Crystal, Symmetry, Case, Theory, Result, measured
SrGeIrO6, P312, -, DFT (r2SCAN), mass density 6.16 g/cc; formation energy ΔEcp relative to the most competing phases 4 meV/atom; cohesive energy of the solid 5.03 eV per atom, -
9R-BaMnO3, "R-3m, rhombohedral", -, r2SCAN+rVV10, mass density 6.28 g/cc; cohesive energy of the solid 5.55 eV per atom, "BaMnO3 (β, hexagonal, P63/mmc): density = 6.11 g/cm³ (X-ray density)"
Rb2PdCl4, P4/mmm, -, r2SCAN+rVV10, mass density 3.18 g/cc; formation energy ΔEcp relative to the most competing phases -10 meV/atom; cohesive energy of the solid 3.29 eV per atom, -
YPI, "C2/m, monoclinic", -, rev-vdW-DF2, mass density 4.37 g/cc; density of states at the Fermi level 0.161 per eV per atom, -
RuPSe, "P21/c, monoclinic", -, r2SCAN+rVV10, mass density 7.17 g/cc; formation energy ΔEcp relative to the most competing phases 154 meV/atom; cohesive energy of the solid 4.87 eV per atom, "density = 7.14 g/cm³ (arsenopyrite type, 298 K, X-ray density)"
KB5O7(OH)2·H2O, P21/c, -, r2SCAN+rVV10, mass density 2.20 g/cc; formation energy ΔEcp relative to the most competing phases -6 meV/atom; cohesive energy of the solid 5.69 eV per atom, -
HfSb, P63/mmc, -, r2SCAN+rVV10, mass density 10.16 g/cc; formation energy ΔEcp relative to the most competing phases 49 meV/atom; cohesive energy of the solid 5.34 eV per atom; density of states at the Fermi level 0.53 per eV per atom, -
CeFe3Si2 (cerium iron silicide), "P6/mmm, hexagonal", no spin, DFT (r2SCAN), mass density 7.30 g/cc; cohesive energy of the solid 4.71 eV per atom; density of states at the Fermi level 1.507 per eV per atom, -
ordered Mg0.25Zn0.75Se, "Pmn21, orthorhombic", -, DFT (r2SCAN), mass density 4.71 g/cc; formation energy ΔEcp relative to the most competing phases 12 meV/atom; cohesive energy of the solid 3.02 eV per atom, -
intermetallic HfNiBi, "F-43m, cubic", -, DFT (LDA), mass density 12.94 g/cc; density of states at the Fermi level 0.57 per eV per atom, -
intermetallic Rh2PtBe4, "I4/mmm, tetragonal", -, r2SCAN+rVV10, mass density 10.03 g/cc; formation energy ΔEcp relative to the most competing phases 30 meV/atom; cohesive energy of the solid 5.43 eV per atom; density of states at the Fermi level 0.19 per eV per atom, -
TbRu3B2 (terbium ruthenium boride), "P6/mmm, hexagonal", -, DFT (PBE), mass density 10.09 g/cc; formation energy ΔEcp relative to the most competing phases -5 meV/atom; density of states at the Fermi level 0.61 per eV per atom, -
Fe3Ge2B, "P6/mmm, hexagonal", -, DFT (r2SCAN), mass density 7.00 g/cc; formation energy ΔEcp relative to the most competing phases 175 meV/atom; cohesive energy of the solid 4.62 eV per atom; density of states at the Fermi level 0.21 per eV per atom, -
CdSe, Fm-3m, -, DFT (PBEsol), mass density 7.13 g/cc; density of states at the Fermi level 0.27 per eV per atom, "CdSe (hexagonal, P63mc): density = 5.67 g/cm³"
TiMnSb2 (titanium manganese antimonide), "P-3m1, trigonal", -, r2SCAN+rVV10, mass density 6.69 g/cc; formation energy ΔEcp relative to the most competing phases -13 meV/atom; cohesive energy of the solid 3.91 eV per atom; density of states at the Fermi level 0.45 per eV per atom, -
CaPdTe (calcium palladium telluride), "Pnma, orthorhombic", -, DFT (PBE), mass density 6.48 g/cc; cohesive energy of the solid 3.73 eV per atom; density of states at the Fermi level 0.01 per eV per atom, -